DFT results

Crystal	Symmetry	Functional	Result
TiVAl4B12	P6mm, no. 183	r2SCAN	net spin moment 0.00 μB/atom
NaZr3N4	R-3m	r2SCAN	modulus of rigidity 102 GPa; tensile modulus 253 GPa
Tl2AgScCl6	I4/m, no. 87	r²SCAN+rVV10 shifted to the HSE06 gap	photon energy at which the direct absorption coefficient reaches 1 μm⁻¹ 4.67 eV; calculated E_onset − Eg 0.17 eV; photon energy at which the direct absorption coefficient reaches 10 μm⁻¹ 4.71 eV; direct absorption coefficient at 589 nm 0.00 per μm; η_max of an ideal 0.5 μm thick solar cell (direct transitions only) 0.0 %
Co2NiRh	Pmma, no. 51	r2SCAN	Ni-site Vzz 1.61 ×10²¹ V/m²; EFG asymmetry (Ni) 0.69; modulus of the nickel nuclear quadrupole coupling e²Qq/h 6.31 MHz; highest nuclear quadrupole resonance frequency of nickel 3.40 MHz; Rh-site Vzz -0.79 ×10²¹ V/m²; EFG asymmetry (Rh) 0.52